1. elpasolite cesium sodium lanthanum chloride in Fm$\bar{3}$m: r2SCAN+rVV10 centre of gravity of the occupied Cs p-orbital PDOS -5.94 eV